Calculated properties

PBEsol predicts that rosiaite (PbSb$_{2}$O$_{6}$) has a unit cell volume (Z = 1) of 132.2 Å³ and a volume per atom of 14.69 Å³. PET-MAD-S 1.6 (machine-learned potential) gives N1 Sn1 Y2 (space group No. 194) a cell volume V of 166.0 Å³ and a number of atoms in the cell of 8. PET-OMat-S (machine-learned potential) predicts that Ir2 Mn1 Ru1 V2 (space group No. 107) has a unit-cell volume (Z = 4) of 337.1 Å³. OFR2 gives BeZn3Se3S (space group R3m) a unit cell volume (hexagonal axes) of 483.7 Å³ and a number of atoms in the cell of 24.